When gold silicide (AuSi) in Pnma, #62 is calculated with DFT (r2SCAN), the theoretical density is 9.92 g/cm3, the decomposition energy ΔE_d (compound minus competing phases) is 132 meV per atom, the cohesive energy (E_coh) is 3.92 eV per atom and the total DOS at the Fermi energy is 0.43 per eV per atom.